Simulation summary

r2SCAN meta-GGA predicts that MgCr4S8 (space group F-43m) has a g(E_F) of 0.22 per eV per atom. r2SCAN meta-GGA predicts that Ca2IrAl3 (space group R-3m) has a g(E_F) of 0.45 per eV per atom. r2SCAN+U gives K3FeTe2O9 (space group P-3m1) a g(E_F) of 0.032 per eV per atom. r2SCAN meta-GGA predicts that Y₃Mg₃RhAl₂ (space group P-62m) has a g(E_F) of 0.84 per eV per atom. r2SCAN meta-GGA gives Th6Mg23 (space group Fm-3m) a g(E_F) of 0.73 per eV per atom. r2SCAN meta-GGA gives Y₄AlSe₃ (space group Pm-3m) a g(E_F) of 0.30 per eV per atom. r2SCAN meta-GGA gives Ru₂PtGa₄ (space group I4/mmm) a g(E_F) of 0.43 per eV per atom. r2SCAN+rVV10 predicts that TaRu₂Te₆ (space group C2/m) has a g(E_F) of 0.59 per eV per atom. r2SCAN meta-GGA gives Fe₆RhPd₁₂ (space group R-3) a g(E_F) of 0.65 per eV per atom. r2SCAN meta-GGA predicts that Pt₂TiAl (space group I4/mmm) has a g(E_F) of 0.72 per eV per atom. r2SCAN meta-GGA predicts that La₄SnGeO (space group Cmcm) has a g(E_F) of 0.74 per eV per atom. r2SCAN meta-GGA gives Gd₂AgHg (space group Fm-3m) a g(E_F) of 0.75 per eV per atom. r2SCAN meta-GGA predicts that ordered Mg₂NiGa₀.₅Al₀.₅ (space group P-6m2) has a g(E_F) of 0.32 per eV per atom. r2SCAN meta-GGA predicts that Mg₄Pd₂Pt (space group R-3m) has a g(E_F) of 0.37 per eV per atom. r2SCAN meta-GGA predicts that Ca₂Pd₃Bi₂ (space group C2/m) has a g(E_F) of 0.44 per eV per atom. r2SCAN meta-GGA predicts that ordered IrSn₀.₅Ge₀.₅ (space group P2₁/c) has a g(E_F) of 0.37 per eV per atom. r2SCAN meta-GGA predicts that Mg₁₆AuZn₁₂ (space group Cm) has a g(E_F) of 0.31 per eV per atom. r2SCAN meta-GGA predicts that Hf₃C₂ (space group R-3m) has a g(E_F) of 0.47 per eV per atom. r2SCAN meta-GGA predicts that ScGa₆ (space group P4/nbm) has a g(E_F) of 0.18 per eV per atom. r2SCAN meta-GGA gives Sc6C3Se2 (space group C2/m) a g(E_F) of 0.36 per eV per atom. r2SCAN meta-GGA gives Pd₆ZnSi (space group I4/mmm) a g(E_F) of 0.46 per eV per atom. r2SCAN meta-GGA predicts that Ba₃PdCu (space group P2₁/m) has a g(E_F) of 0.62 per eV per atom. r2SCAN meta-GGA gives Fe₂Ru₂Ir₅ (space group C2/m) a g(E_F) of 0.75 per eV per atom. r2SCAN meta-GGA gives ordered CaIn₀.₈Ga₀.₂ (space group P4/mmm) a g(E_F) of 0.43 per eV per atom. r2SCAN+rVV10 gives Y₅PdTe₄ (space group I4/m) a g(E_F) of 0.61 per eV per atom. r2SCAN meta-GGA predicts that Y₈P₃NS₄ (space group R-3m) has a g(E_F) of 0.27 per eV per atom. r2SCAN+U gives Sr₄MgFe₃O₁₂ (space group Im-3m) a g(E_F) of 0.27 per eV per atom. r2SCAN+rVV10 gives Pd₂RhTe₆ (space group C2/m) a g(E_F) of 0.32 per eV per atom. r2SCAN meta-GGA gives SrCu₅Ga₂ (space group Immm) a g(E_F) of 0.39 per eV per atom. r2SCAN meta-GGA gives Sr₂Rh₄ZnGa₃ (space group P-4m2) a g(E_F) of 0.37 per eV per atom. r2SCAN meta-GGA gives Zn₂Ga₇Al₂ (space group C2/m) a g(E_F) of 0.32 per eV per atom. r2SCAN meta-GGA gives SrCdGe (space group Pnma) a g(E_F) of 0.091 per eV per atom.